compound; symmetry; case; theory; bulk modulus [GPa]; experiment
ferrotapiolite (FeTa₂O₆); -; -; r2SCAN+U; 206; -
AlSb; F-43m; +0.5% biaxial strain in the (001) plane; PBEsol; 53; unstrained AlSb (zincblende, F-43m): bulk modulus = 58 GPa
Li₂ScVSn₂; P3̄m1, trigonal; -; r2SCAN; 63; -
PdAuSn8; C222; -; r2SCAN; 62; -
Mo3ReSi8; P4/mmm; -; r2SCAN; 225; -
Tl₃TmU₅O₁₈; P1̄, triclinic; -; r2SCAN; 114; -
TmZrPd4Sn2; P4/mmm; -; PBE; 124; -
diamond cubic Si; -; -; PBEsol; 94; bulk modulus = 97.9 GPa (diamond anvil XRD)